{"formula": "HfVO4", "sg": "C2/m", "xc": "r2SCAN+U", "average spin moment per V atom including induced moments [μ_B]": 1}
{"formula": "V2Cu2BaO8", "sg": "No. 2", "xc": "r²SCAN", "average spin moment per Cu atom including induced moments [μ_B]": 0.90}